First-principles data

Crystal	Functional	Remark	Result	experiment
Ni(111) on SnO2(101) (rutile structure)	r2SCAN+rVV10 with HSE06 band edges	-	electron barrier 0.10 eV	-
GaP(100)/Mo interface	r2SCAN with HSE06 band edges	this method failed a lab check: a barrier's change between two contacts on one III–V crystal; this method failed a lab check: a barrier's change between two nitrides or other such compounds on Si or Ge	electron barrier 1.22 eV; hole barrier 1.01 eV	Mo on GaP: Schottky barrier for electrons = 1.13 eV (300 K, n-type, chemically etched surface)
Pnma IrSi(010) on Fm-3m KH(110)	r2SCAN+rVV10 with HSE06 band edges	this method failed a lab check: a barrier's change between two metals on one substrate	electron barrier 1.13 eV; hole barrier 3.38 eV	-
bcc Li(111) on top of hexagonal MoS2(0001)	r2SCAN+rVV10 with HSE06 band edges	this method failed a lab check: a barrier's change between two metals on one substrate	electron barrier 0.495 eV; hole barrier 0.952 eV	-
monoclinic Ni3Sn4(20-1) on top of hexagonal CaIn2P2(0001)	r2SCAN+rVV10 with HSE06 band edges	this method failed a lab check: a barrier's change between two metals on one substrate	electron barrier 1.11 eV; hole barrier 0.03 eV	-
Hf3Si2 on Ga2AsP(110)	r2SCAN with HSE06 band edges	this method failed a lab check: a barrier's change between two contacts on one III–V crystal; this method failed a lab check: a barrier's change between two nitrides or other such compounds on Si or Ge	electron barrier 0.91 eV; hole barrier 0.90 eV	-
TiRe on F-terminated diamond(110)	r2SCAN with HSE06 band edges	this method failed its lab check	electron barrier 2.96 eV; hole barrier 2.34 eV	-
Pt(001) on top of AlF3(01−12)	r2SCAN+rVV10 with HSE06 band edges	-	electron barrier 2.76 eV	-
Ge(100)/WIr3 interface	r2SCAN with HSE06 band edges	this method failed its lab check	electron barrier 0.66 eV; hole barrier -0.01 eV	-
cubic HoTl(111) on top of monoclinic La2Si2O7(001)	r2SCAN+rVV10 with HSE06 band edges	this method failed a lab check: a barrier's change between two metals on one substrate; 4f levels left out	electron barrier 1.17 eV; hole barrier 5.78 eV	-
tetragonal TaO2(110) on top of cubic ZnS(110)	r2SCAN+rVV10 with HSE06 band edges	this method failed a lab check: a barrier's change between two metals on one substrate	electron barrier 0.584 eV; hole barrier 2.82 eV	-
AlN(0001)/HfNi2Ga interface	r2SCAN with HSE06 band edges	this method failed its lab check	electron barrier 2.50 eV; hole barrier 3.11 eV	-
monoclinic Ni3Sn4(100) on top of rhombohedral B6As(01-12)	r2SCAN+rVV10 with HSE06 band edges	this method failed a lab check: a barrier's change between two metals on one substrate	electron barrier 1.56 eV; hole barrier 1.83 eV	-
rhombohedral Pt3Te4(0001) on top of hexagonal InN(10-10)	r2SCAN+rVV10 with HSE06 band edges	this method failed a lab check: a barrier's change between two metals on one substrate	electron barrier -0.65 eV; hole barrier 1.33 eV	-
Fm-3m Pt(100) on Fd-3m La2Sn2O7(100)	r2SCAN+rVV10 with HSE06 band edges	this method failed a lab check: a barrier's change between two metals on one substrate	electron barrier 3.07 eV; hole barrier 1.37 eV	-
AlAs(001)/Al interface	r2SCAN with HSE06 band edges	this method failed a lab check: a barrier's change between two contacts on one III–V crystal; this method failed a lab check: a barrier's change between two nitrides or other such compounds on Si or Ge	electron barrier 0.863 eV; hole barrier 1.13 eV	Al on AlAs: Schottky barrier for electrons = 0.99 eV (film, (100) face, n-type, MBE-grown As-rich (1x1) starting surface, I-V), Schottky barrier for holes = 1.4 eV
orthorhombic RuB2(100) on top of hexagonal BN(0001)	r2SCAN+rVV10 with HSE06 band edges	this method failed a lab check: a barrier's change between two metals on one substrate	electron barrier 3.26 eV; hole barrier 2.25 eV	-
C2/m NbSb2(20-1) on P-3m1 SrMg2N2(10-11)	r2SCAN+rVV10 with HSE06 band edges	this method failed a lab check: a barrier's change between two metals on one substrate	electron barrier 1.87 eV; hole barrier 1.08 eV	-
In2AsP(001)/LaH2 interface	r2SCAN with HSE06 band edges	this method failed its lab check	electron barrier -0.44 eV; hole barrier 1.19 eV	-
hexagonal TaB2(10-11) on top of orthorhombic LaOS(201)	r2SCAN+rVV10 with HSE06 band edges	this method failed a lab check: a barrier's change between two metals on one substrate	electron barrier 1.56 eV; hole barrier 0.96 eV	-
a-Al0.8P0.2O1.7/GaN	r2SCAN with hybrid band edges	a learned potential made the glass; this method failed a lab check: barrier for electrons	electron barrier 3.42 eV	-
Pt2Si on Si(001), with segregated Al	r2SCAN with HSE06 band edges	this method failed its lab check	electron barrier 0.61 eV; hole barrier 0.51 eV	-
Mg(0001) on top of LiYF4(112)	r2SCAN+rVV10 with HSE06 band edges	-	electron barrier 2.95 eV	-
1T'-MoTe2(001) on top of monoclinic HgCdO2(100)	r2SCAN+rVV10 with HSE06 band edges	this method failed a lab check: a barrier's change between two metals on one substrate	electron barrier 0.28 eV; hole barrier 1.58 eV	-